crystal & space group & method & volume of the unit cell [Å³] & number of formula units Z \\
\hline
HgScAu2Si2 & Amm2, orthorhombic & rMS-RPBEl & 219.3 & 2 \\